V₃Ta₃Se₄ [Amm2] by HISS (remark: doubtful: it includes the strain energy of another functional's geometry) → energy of mixing from Ta3Se2 and V3Se2 in the I4/mmm structure 2.708 meV/atom